CuPO₃ (Pma2, orthorhombic) by r2SCAN => unit cell volume 153.9 Å³, number of formula units Z 2
bismuth fluoride (Cmcm, orthorhombic) by MS2 => unit cell volume (Z = 4) 218.4 Å³, volume per atom 13.65 Å³
Mo2PtAg (Pmm2) by PBEsol => unit cell volume 61.16 Å³, number of formula units Z 1, volume per atom 15.29 Å³
half-Heusler ZrPtSn by PBE => unit cell volume 263.5 Å³, number of formula units Z 4, volume per atom 21.96 Å³
ScP5 (P21/m) by r²SCAN+rVV10 => unit cell volume 222.1 Å³, number of formula units Z 2
Ba₂NiPdO₆ (P-3m1, trigonal) by r²SCAN+U => unit cell volume 140.8 Å³, number of formula units Z 1, volume per atom 14.08 Å³
ScRh₄In₃ (Pmmm, orthorhombic) by PET-OMat-S (machine-learned potential) => unit cell volume 134.9 Å³, number of atoms in the cell 8
scandium(III) oxide (P-3m1, trigonal) by HSE06 => unit cell volume 54.75 Å³, number of atoms in the cell 5
KLaCdF₆ (P-6, hexagonal) by PET-MAD-S 1.6 (machine-learned potential) => unit cell volume (Z = 1) 126.1 Å³
NH₄In₄I₅ (P-4, tetragonal) by r²SCAN+rVV10 => unit cell volume (Z = 1) 369.9 Å³, volume per atom 26.42 Å³
Cd₂Be₂SeTe₃ (P3m1, trigonal) by PET-OMat-S (machine-learned potential) => unit cell volume 221.8 Å³, number of atoms in the cell 8, volume per atom 27.73 Å³
RaHI (P4/nmm, tetragonal) by r²SCAN+rVV10 => unit cell volume 184.7 Å³, number of formula units Z 2
Ag₂CuTaTe₄ (P-42m, tetragonal) by r²SCAN+D3(BJ)-ATM => unit cell volume 239.7 Å³, number of atoms in the cell 8
ScHfSe₄ (P2/m, monoclinic) by r²SCAN+rVV10 => unit cell volume (6 atoms) 148.1 Å³, volume per atom 24.68 Å³
B20 CrGe (P213) by PBEsol => unit cell volume (8 atoms) 103.9 Å³
Zr₃TaSe₈ (R-3m, rhombohedral) by r2SCAN => unit cell volume (hexagonal axes, 36 atoms) 948.6 Å³
NaCa₂IO₆ (P2₁/c, monoclinic) by r2SCAN => unit cell volume (Z = 2) 253.4 Å³, volume per atom 12.67 Å³
CrSnSe₃ (R-3, rhombohedral) by r²SCAN+rVV10 => unit cell volume (hexagonal axes, Z = 6) 716.1 Å³
Al₃AsSb₂ (P3m1, trigonal) by PBEsol+D3(BJ) => unit cell volume 157.4 Å³, number of formula units Z 1
RaCaSe2 (R-3m) by optB88-vdW => unit cell volume (hexagonal axes, Z = 3) 387.9 Å³
Hg2STe (P-4m2) by PBEsol => unit cell volume 118.9 Å³, number of formula units Z 1
Pd₂Pt₂Ni₄SiGe₃ (Pm, monoclinic) by PBEsol => unit cell volume 157.6 Å³, number of formula units Z 1, volume per atom 13.13 Å³
MnS2 (Pnnm) by MACE-MPA-0 (machine-learned potential) (remark: not the ground state) => unit cell volume 82.59 Å³, number of atoms in the cell 6
MgGeBi₂ (I-42d, tetragonal) by r²SCAN+D3(BJ)-ATM => unit cell volume (16 atoms) 542.7 Å³
CoPtGeSi (Pm, monoclinic) by MACE-MPA-0 (machine-learned potential) => unit cell volume (Z = 2) 113.8 Å³
Cs2HgS2 (Pbam) by PBEsol => unit cell volume 361.2 Å³, number of formula units Z 2
NbSF₂ (P4/mmm, tetragonal) by SevenNet-l3i5 (machine-learned potential) => unit cell volume 81.55 Å³, number of atoms in the cell 4
SnSb₃ (I4/mmm, tetragonal) by PBEsol => unit cell volume 227.6 Å³, number of atoms in the cell 8
CuGeAsTe (C2/m, monoclinic) by r2SCAN => unit cell volume (Z = 36) 3537 Å³
InGa₃Te₂S₂ (Cm, monoclinic) by PET-OMAD-S+D3(BJ) (machine-learned potential) => unit cell volume 396.1 Å³, number of formula units Z 2
Sr2PdCu3Ga4 (P-4m2) by r2SCAN => unit cell volume 190.4 Å³, number of formula units Z 1, volume per atom 19.04 Å³
Sc₃Ag₄Ga₂ (C2/m, monoclinic) by r2SCAN => unit cell volume (18 atoms) 335.9 Å³